orthorhombic Ti3Mn3Ir2RhSn3 (Imm2) | hybrid DFT (HSE06) | volume of the conventional unit cell 353.2 Å³ | number of formula units Z 2
orthorhombic ZrVO3 (Pna2_1) | r2SCAN+U | volume of the conventional unit cell 226.4 Å³ | number of atoms in the cell 20
PbSb2O6-type CaSb2O6 | DFT (r2SCAN) | volume of the conventional unit cell (Z = 1) 120.4 Å³
rhombohedral BiSb3As6 (R3m) | HSE06+D3 | volume of the conventional unit cell (hexagonal axes, 30 atoms) 709.2 Å³ | volume per atom 23.64 Å³
monoclinic Pb3ZnS2Se2 (Cm) | DFT (LDA) | volume of the conventional unit cell (Z = 2) 482.5 Å³
Li4MoBr6F (F-43m) | r2SCAN+U+rVV10 | volume of the conventional unit cell 1238 Å³ | number of atoms in the cell 48 | volume per atom 25.79 Å³
cubic Na2LiScF6 (Fm-3m) | DFT (r2SCAN) | volume of the conventional unit cell (Z = 4) 493.1 Å³
TlNdSe2 (R-3m) | hybrid DFT (HSE06) | volume of the conventional unit cell (hexagonal axes, 12 atoms) 373.1 Å³
rhombohedral CoPtSi4 (R-3m) | HSEsol+SOC | volume of the conventional unit cell (hexagonal axes) 247.2 Å³ | number of atoms in the cell 18 | volume per atom 13.73 Å³
tetragonal ordered Cs0.5Li0.5AuCl3 (I-4m2) | DFT-PBEsol | volume of the conventional unit cell (20 atoms) 553.3 Å³
monoclinic NaAuTe2 (C2/m) | optPBE-vdW | volume of the conventional unit cell 255.4 Å³ | number of atoms in the cell 8
orthorhombic Cs2Ag2HfSe4 (C222) | DFT (r2SCAN) | volume of the conventional unit cell (18 atoms) 580.2 Å³
monoclinic InAlTe2 (Cc) | DFT-PBEsol | volume of the conventional unit cell 478.5 Å³ | number of formula units Z 4
C16H10N4O8Zn2 (P21/c) | r2SCAN+rVV10 | volume of the conventional unit cell 858.4 Å³ | number of atoms in the cell 80
tetragonal AgMg2InSe4 (I-42m) | r2SCAN+rVV10 | volume of the conventional unit cell (Z = 2) 428.6 Å³ | volume per atom 26.79 Å³
monoclinic Ti2CoNiSi2 (P2_1/m) | DFT (r2SCAN) | volume of the conventional unit cell (Z = 2) 154.5 Å³
rhombohedral Th3As3Te (R3c) | DFT (r2SCAN) | volume of the conventional unit cell (hexagonal axes, 42 atoms) 1111 Å³
tetragonal Pb4GeSTe4 (I4mm) | DFT (r2SCAN) | volume of the conventional unit cell 657.4 Å³ | number of atoms in the cell 20 | volume per atom 32.87 Å³
Sr2BN2I (R-3m) | DFT (r2SCAN) | volume of the conventional unit cell (hexagonal axes, 18 atoms) 423.0 Å³ | volume per atom 23.50 Å³
tetragonal Ga2S2Te (I4_1md) | r2SCAN+D3(BJ) | volume of the conventional unit cell (Z = 4) 506.2 Å³
Ni3Sn (Fm-3m) | DFT-PBEsol | volume of the conventional unit cell 199.6 Å³ | number of formula units Z 4
tetragonal RbNaIn2Si2 (P4mm) | HSEsol | volume of the conventional unit cell 165.4 Å³ | number of formula units Z 1
hexagonal TiNiGa (P-62m) | DFT (r2SCAN) | volume of the conventional unit cell (9 atoms) 122.8 Å³ | volume per atom 13.64 Å³
Sc2InAlN4 (R3m) | DFT (r2SCAN) | volume of the conventional unit cell (hexagonal axes) 262.0 Å³ | number of atoms in the cell 24